First-principles data

DFT-r2SCAN run on CuS₇Sm₃Sn (space group P6₃) (remark: signs depend on the cell's orientation) finished: second-harmonic coefficient (d33) = -5.78 pm/V, second-harmonic coefficient (d31) = -2.19 pm/V
DFT-r2SCAN run on wurtzite MgTe (space group P63mc) (remark: signs depend on the cell's orientation) finished: second-harmonic coefficient (d33) = 9.35 pm/V, second-harmonic coefficient (d31) = -4.90 pm/V
DFT-r2SCAN run on O₁₁Sn₄Sr₄ (space group P1) (remark: signs depend on the cell's orientation) finished: second-harmonic coefficient (d12) = 60.3 pm/V, second-harmonic coefficient (d16) = -37.5 pm/V, second-harmonic coefficient (d22) = 30.4 pm/V, second-harmonic coefficient (d11) = -9.60 pm/V, second-harmonic coefficient (d33) = -9.60 pm/V, second-harmonic coefficient (d31) = -5.21 pm/V
DFT-r2SCAN run on CCuNS (space group P6₃mc) (remark: signs depend on the cell's orientation) finished: second-harmonic coefficient (d33) = -37.7 pm/V, second-harmonic coefficient (d31) = 6.50 pm/V
DFT-r2SCAN run on GeKLaSe₄ (space group P2₁) (remark: signs depend on the cell's orientation) finished: second-harmonic coefficient (d22) = 20.3 pm/V, second-harmonic coefficient (d16) = -4.77 pm/V, second-harmonic coefficient (d23) = -3.98 pm/V, second-harmonic coefficient (d14) = -0.25 pm/V
DFT-r2SCAN run on CaN₄WZn₂ (space group Pmn2₁) (remark: signs depend on the cell's orientation) finished: second-harmonic coefficient (d31) = 13.5 pm/V, second-harmonic coefficient (d33) = -13.2 pm/V, second-harmonic coefficient (d32) = 6.33 pm/V
DFT-r2SCAN run on KBePO4 (space group Pna21) (remark: signs depend on the cell's orientation) finished: second-harmonic coefficient (d32) = 0.55 pm/V, second-harmonic coefficient (d33) = -0.45 pm/V, second-harmonic coefficient (d31) = 0.00 pm/V